Computed values

Task: estimate the HSE result for orthorhombic AgCsO in Cmcm.
Answer: theoretical band gap 2.40 eV

Task: estimate the r²SCAN result for trigonal AlBiMg2Se5 in P3m1.
Answer: theoretical band gap 1.60 eV

Task: estimate the HSE result for PbBrCl in Cmmm (1 + 1 superlattice).
Answer: theoretical band gap 3.51 eV

Q: What does GGA-PBE give for hexagonal Al3Zr4 in P6/mmm?
A: The theoretical band gap is 0.00 eV.
As measured, it has a band gap of 0 eV (metallic, no gap).

Q: What does HSE give for cubic As4Sr3Zn3 in I-43d?
A: The theoretical band gap is 1.08 eV.

Task: estimate the r2SCAN+rVV10 result for orthorhombic Ca2ClO3Ru in Cmcm.
Answer: theoretical band gap 1.07 eV

Task: estimate the HSE result for ScBi2FeO6 in R3 (-2% biaxial strain in the (0001) plane).
Answer: theoretical band gap 3.27 eV

Q: What does HSE06@PBE give for monoclinic Ge3HfO8 in C2/m?
A: The theoretical band gap is 4.06 eV.